CaK2CsBr5 in Immm by r2SCAN+rVV10 → E above hull 38 meV per atom, cohesive energy 3.46 eV/atom, ρ 3.20 g/cm3
Al2TeSe4 in I4/m, -1% uniaxial deformation along [110] by DFT-r2SCAN (remark: without LO-TO splitting) → maximum zone-center phonon frequency (no LO-TO splitting) 417 cm^-1
MnSeO4 in Cmcm, Se(3d5/2) photoemission peak by r2SCAN+U → BE relative to the VBM 58.98 eV
Al3RuSc4 in P4/mmm by DFT-r2SCAN → real dielectric function ε1(633 nm) 2.2, optical dielectric constant (imaginary part, 633 nm) 28
Al0.9375Ga0.0625Sb/Al0.125Ga0.875Sb on InAs(110) by HSE06+SOC → conduction band offset (Al0.125Ga0.875Sb relative to Al0.9375Ga0.0625Sb) -0.261 eV, valence band offset (Al0.9375Ga0.0625Sb relative to Al0.125Ga0.875Sb) -0.343 eV, calculated energy gap of Al0.9375Ga0.0625Sb 1.34 eV, calculated energy gap of Al0.125Ga0.875Sb 0.741 eV
V2AlScO6 in P1 by DFT-HSE06 → calculated direct band gap 2.64 eV
NbSiC2 in R3m by vdW-DF-cx → average volume per atom 12.4 Å3/atom
ZnSe, vacancy-Cl pair (VSe–ClSe) by DFT-HSE06 (remark: the host may rearrange around Cl_Se–v_Se(0)) → binding energy Eb for neutral pair from neutral constituents (> 0 is attractive) 0.63 eV